Calculated properties

Calculations on tetragonal ScPdGa5 in P4/mmm, #123 with DFT-r2SCAN yield an interband ε2 (3 eV) of 14 and an interband ε2 (5 eV) of 8.6. With r2SCAN+rVV10, we obtain for rhombohedral BHS in R3m, #160 a volume of 13 Å³/atom.